Q: What does DFT (r2SCAN) give for Sc2PtAu6 in C2/m?
A: The absorptive part of the interband relative permittivity at 3 eV is 14 and the absorptive part of the interband relative permittivity at 5 eV is 8.1.

Task: estimate the r²SCAN+rVV10 result for non-crystalline Ta–La–O (26 at.% Ta, 3.6 at.% La and 70.4 at.% O) (remark: a learned potential made the glass; this method failed its lab check; its conductivities tend to be low).
Answer: Allen–Feldman thermal conductivity κAF at T = 100 K 0.352 W/m-K, Allen–Feldman thermal conductivity κAF at T = 150 K 0.466 W/m-K, Allen–Feldman thermal conductivity κAF at T = 200 K 0.547 W/m-K, Allen–Feldman thermal conductivity κAF at T = 250 K 0.606 W/m-K, Allen–Feldman thermal conductivity κAF at T = 400 K 0.707 W/m-K and Allen–Feldman thermal conductivity κAF at T = 500 K 0.740 W/m-K

Q: What does r²SCAN+rVV10 with HSE06 band edges give for P2/c InNbO4(110) on Ia-3 Dy2O3(110) (remark: 4f levels left out)?
A: The VBO (InNbO4 − Dy2O3) is -0.331 eV and the CBO (InNbO4 − Dy2O3) is -0.954 eV.

Q: What does DFT (r2SCAN) give for Ti2NiZn3 in P6/mmm?
A: The principal component of the electric field gradient at the nickel site is 4.30 ×10²¹ V/m², the Ni quadrupolar asymmetry parameter ηQ is 0.00, the unsigned quadrupole coupling constant (QCC) of Ni is 16.9 MHz, the highest-frequency Ni NQR line is 8.43 MHz, the principal component of the electric field gradient at the zinc site is 6.32 ×10²¹ V/m² and the Zn quadrupolar asymmetry parameter ηQ is 0.53.

Task: estimate the DFT (r2SCAN) result for Ti4FeSb2 in I4/mcm, tetragonal.
Answer: highest spin moment in any atom-centred sphere 1.75 Bohr magnetons

Task: estimate the DFT (r2SCAN) result for Vac_Ni (q = 0) in FeCo4Ni8 in I4/m, tetragonal.
Answer: change in net spin moment caused by a single vacancy -0.61 Bohr magnetons

Task: estimate the r²SCAN+rVV10 result for CsYInTe3 in P21/m.
Answer: formation energy from the elements -1.20 eV per atom

Task: estimate the r²SCAN+rVV10 result for Tl2Ag2SnTe4 in Fmm2.
Answer: atomic volume 30.7 Å³/atom

Task: estimate the r²SCAN+rVV10 result for CsPuBr5 in P-1, triclinic.
Answer: atomic volume 36.0 Å³/atom

Q: What does DFT (r2SCAN) give for Mg15In4Al in P4/mmm?
A: The absorptive part of the interband relative permittivity at 3 eV is 5.9 and the absorptive part of the interband relative permittivity at 5 eV is 0.99.

Q: What does DFT (r2SCAN) give for V3Ru5 in Pbam, orthorhombic?
A: The absorptive part of the interband relative permittivity at 3 eV is 39 and the absorptive part of the interband relative permittivity at 5 eV is 10.

Task: estimate the r²SCAN+U result for NaSmCoWO6 in P21 (at 300 K).
Answer: median mean free path Λ of thermal energy carriers 42 nm, median phonon group velocity (heat-carrying modes) 2.7 km s⁻¹ and median lifetime of heat-carrying phonons 14 ps